Q: What does r²SCAN give for rhombohedral NaTmS2 in R-3m, no. 166 (at T = 300 K)?
A: The 50% thermal conductivity accumulation frequency at 100 nm grain size is 79 cm⁻¹ and the 90% thermal conductivity accumulation frequency at 100 nm grain size is 162 cm⁻¹.

Q: What does r2SCAN+U give for rhodonite (MnSiO3) in P-1, no. 2 (at T = 300 K)?
A: The 50% thermal conductivity accumulation frequency at 100 nm grain size is 64 cm⁻¹ and the 90% thermal conductivity accumulation frequency at 100 nm grain size is 292 cm⁻¹.

Q: What does r²SCAN give for hexagonal YAlCO in P63mc, no. 186 (at T = 600 K)?
A: The 50% thermal conductivity accumulation frequency at 100 nm grain size is 130 cm⁻¹ and the 90% thermal conductivity accumulation frequency at 100 nm grain size is 313 cm⁻¹.

Q: What does r2SCAN+U give for monoclinic YCoF5 in C2/c, no. 15 (at T = 300 K)?
A: The 50% thermal conductivity accumulation frequency at 100 nm grain size is 75 cm⁻¹ and the 90% thermal conductivity accumulation frequency at 100 nm grain size is 297 cm⁻¹.